LDA predicts that trigonal Mo₃NbSe₆Te₂ [No. 156] has a D(E) averaged from about 0.4 eV below to about 0.4 eV above EF of 0.256 states/eV per atom. PET-OMat-S (machine-learned potential) predicts that TaV3CN [Cm] (remark: without LO-TO splitting) has an ω_max(Γ) of 705 cm⁻¹.